With r2SCAN+U, we obtain for ZnNiAu2O6 in #15 a Zn 3d PDOS at E_F (states/eV/Zn atom) of 0.10, a Ni 3d PDOS at E_F (states/eV/Ni atom) of 0.23, an Au 5d PDOS at E_F (states/eV/Au atom) of 0.35 and an O 2p PDOS at E_F (states/eV/O atom) of 0.48.